{"compound": "tetragonal ordered Na0.75Li0.25Mg0.5Zn0.5F3", "space_group": "I4_1/acd, #142", "method": "r²SCAN", "atomic volume [A^3/atom]": 12}
{"compound": "hexagonal Y3Ni2PdAl3", "space_group": "P-62m, #189", "method": "r²SCAN", "atomic volume [A^3/atom]": 19}
{"compound": "orthorhombic Ca2ZnAl2", "space_group": "Immm, #71", "method": "r²SCAN", "atomic volume [A^3/atom]": 24}
{"compound": "Ru6In5Sn", "space_group": "Cmmm", "method": "r²SCAN", "atomic volume [A^3/atom]": 16}